DFT results

When LiCuGa₂O₄ (#4) is calculated with HSE, the unit cell volume (Z = 2) is 182.7 Å³ and the volume per atom is 11.42 Å³. We ran r²SCAN on In₄NSb₂As (#8) and found that its volume of the unit cell (16 atoms) is 441.5 Å³. When Au2AsPO8 (C2) is calculated with SevenNet-l3i5 (machine-learned potential), the unit cell volume is 381.2 Å³ and the number of atoms in the cell is 24. We ran r2SCAN+rVV10 on PaOs₃B (#187) and found that its unit cell volume is 74.85 Å³ and its number of atoms in the cell is 5. We ran GGA-PBEsol on Ba2LaNbO6 (Fm-3m) and found that its unit cell volume is 645.2 Å³ and its number of formula units Z is 4. We ran MACE-MPA-0 (machine-learned potential) on Co3Si2 (C2/m) and found that its unit cell volume (10 atoms) is 116.1 Å³ and its volume per atom is 11.61 Å³. When Fe₂Ni₉Pb (#123) is calculated with GGA-PBEsol, the unit cell volume (12 atoms) is 137.8 Å³ and the volume per atom is 11.48 Å³. We ran r2SCAN+rVV10 on Cs₂AgPS₄ (#82) and found that its volume of the conventional unit cell (Z = 2) is 459.4 Å³ and its volume per atom is 28.71 Å³. When KLiSn₂Cl₆ (#1) is calculated with r2SCAN+rVV10, the volume of the unit cell is 286.4 Å³ and the number of atoms in the cell is 10. When Ga₁₈O₁₉(AsO₄)₅(NO₃) (#1) is calculated with HSEsol, the cell volume is 728.0 Å³ and the number of formula units Z is 1. We ran r²SCAN on LuRe₃B₂ (#191) and found that its unit-cell volume (6 atoms) is 81.30 Å³. When LaAu (#63) is calculated with GGA-PBEsol, the cell volume V (8 atoms) is 212.9 Å³.